DFT results

Task: estimate the r²SCAN result for tetragonal CsNi14Al8P2 (P4/mmm, No. 123).
Answer: unit cell volume 336.0 Å³ and number of formula units Z 1

Task: estimate the PET-OMAD-S (machine-learned potential) result for Ga5Al3Sb4As4 (Amm2).
Answer: conventional cell volume 821.8 Å³, number of atoms in the cell 32 and volume per atom 25.68 Å³

Q: What does r²SCAN give for orthorhombic Pt5ZnAl2 (Cmmm, No. 65)?
A: The unit cell volume (16 atoms) is 233.0 Å³ and the volume per atom is 14.56 Å³.

Task: estimate the r²SCAN+rVV10 result for monoclinic C5H5NBrCl (P2_1/m, No. 11).
Answer: unit cell volume (Z = 2) 313.3 Å³ and volume per atom 12.05 Å³

Q: What does PBEsol give for CdBi4Sb4Se (R3m) (remark: doubtful: it relaxed to a cell whose proportions differ from the given one's by over 8%)?
A: The unit cell volume (hexagonal axes, Z = 3) is 1136 Å³.

Task: estimate the r²SCAN result for orthorhombic YNiAlSi (Cmcm, No. 63).
Answer: cell volume 274.2 Å³ and number of formula units Z 4

Task: estimate the PBEsol result for monoclinic Au10ZnAg (C2/m, No. 12).
Answer: volume of the conventional unit cell (Z = 2) 401.6 Å³

Q: What does r²SCAN give for trigonal CsK2F3 (P-3m1, No. 164)?
A: The unit cell volume is 128.2 Å³, the number of formula units Z is 1 and the volume per atom is 21.37 Å³.

Q: What does revPBE+D3(BJ) give for orthorhombic ordered Ga0.75Al0.25As (Amm2, No. 38)?
A: The volume of the unit cell is 361.4 Å³ and the number of atoms in the cell is 16.

Task: estimate the MACE-MPA-0 (machine-learned potential) result for monoclinic ordered Cs0.5Rb0.5HSe (Pm, No. 6) (remark: doubtful: it relaxed to a cell whose proportions differ from the given one's by over 8%).
Answer: conventional cell volume 188.5 Å³ and number of atoms in the cell 6

Task: estimate the r²SCAN+rVV10 result for rhombohedral Rb7InGe8Te12 (R3, No. 146).
Answer: conventional cell volume (hexagonal axes) 3065 Å³, number of formula units Z 3 and volume per atom 36.49 Å³

Task: estimate the MACE-MPA-0 (machine-learned potential) result for trigonal Al2InGa3Sb6 (P31m, No. 157).
Answer: cell volume V (12 atoms) 369.2 Å³ and volume per atom 30.76 Å³

Q: What does rVV10 give for tetragonal Co5GaAs (P4/mmm, No. 123)?
A: The cell volume is 87.57 Å³ and the number of atoms in the cell is 7.

Task: estimate the r²SCAN result for triclinic K2Si4S9 (P1, No. 1).
Answer: unit-cell volume (15 atoms) 353.2 Å³

Task: estimate the LDA result for YRh4P3 (P4/mmm).
Answer: unit cell volume 115.3 Å³ and number of formula units Z 1

Task: estimate the BEEF-vdW result for Cd2Hg3S5 (R3m).
Answer: cell volume (hexagonal axes) 820.7 Å³ and number of atoms in the cell 30

Q: What does PBE give for cubic RbNbF3 (Pm-3m, No. 221) (remark: doubtful: a missing or small moment may come from starting with too little spin, or none)?
A: The volume of the unit cell (Z = 1) is 82.58 Å³.

Q: What does r²SCAN give for tetragonal ZnAg (I4_1/amd, No. 141)?
A: The volume of the unit cell (8 atoms) is 124.8 Å³.

Q: What does MACE-MPA-0 (machine-learned potential) give for LaAgCoGe2 (I-4m2)?
A: The cell volume is 193.0 Å³ and the number of formula units Z is 2.

Task: estimate the HSE06 result for tetragonal CuAuSn2Sb2 (P-4m2, No. 115).
Answer: unit cell volume (Z = 1) 148.3 Å³ and volume per atom 24.72 Å³

Q: What does r²SCAN give for hexagonal Th2NbB6C3 (P6/mmm, No. 191)?
A: The unit-cell volume (12 atoms) is 132.4 Å³.

Task: estimate the PET-OMat-S (machine-learned potential) result for trigonal Sc2AuGa3 (P3m1, No. 156).
Answer: volume of the conventional unit cell 112.0 Å³, number of formula units Z 1 and volume per atom 18.66 Å³

Q: What does r²SCAN+rVV10 give for Ba(SH)2 (P21/m)?
A: The volume of the unit cell (10 atoms) is 228.6 Å³ and the volume per atom is 22.86 Å³.

Q: What does PBEsol give for tetragonal Cs2BiOF5 (I4mm, No. 107) (remark: doubtful: two programs disagree under PBEsol)?
A: The unit cell volume (Z = 2) is 405.2 Å³.

Q: What does SevenNet-0 (machine-learned potential) give for CuInIr4O8 (F-43m)?
A: The unit cell volume (56 atoms) is 694.8 Å³.

Task: estimate the HSE06 result for Pt3Al (I4/mcm).
Answer: unit cell volume 234.1 Å³ and number of formula units Z 4

Task: estimate the HSE06 result for Ba4SrAu2O8 (I4/mmm).
Answer: cell volume V 509.8 Å³ and number of formula units Z 2

Task: estimate the MACE-MPA-0 (machine-learned potential) result for tetragonal Hg2SeTe (I-42d, No. 122).
Answer: unit-cell volume 544.8 Å³ and number of formula units Z 4

Q: What does PBE+U give for orthorhombic KNaPdF4 (Fmm2, No. 42)?
A: The unit-cell volume is 469.3 Å³, the number of formula units Z is 4 and the volume per atom is 16.76 Å³.

Task: estimate the r²SCAN result for cubic ScIr4Ga3 (Im-3m, No. 229).
Answer: volume of the unit cell (16 atoms) 230.1 Å³

Q: What does PET-MAD-S 1.6 (machine-learned potential) give for tetragonal RaNa2SiS4 (I-42m, No. 121)?
A: The unit cell volume is 413.1 Å³ and the number of atoms in the cell is 16.

Q: What does r²SCAN give for monoclinic Hf2VCN2 (Cm, No. 8)?
A: The volume of the conventional unit cell (Z = 2) is 134.9 Å³.